r2SCAN with HSE06 band edges run on SnTe3O8 (space group Ia-3), O vacancy, site 16c at 0.17 0.17 0.17, in the growth that favours it most (remark: further charges may be stable) finished: formation energy (E_F = E_g/2) = 0.80 eV
r2SCAN+U+rVV10 run on rhombohedral KTl2CrBr6 (space group R-3, rhombohedral) finished: mean Bader charge on potassium atoms = 0.84 e, mean Bader charge on thallium atoms = 0.71 e, mean Bader charge on chromium atoms = 1.51 e, mean Bader charge on bromine atoms = -0.63 e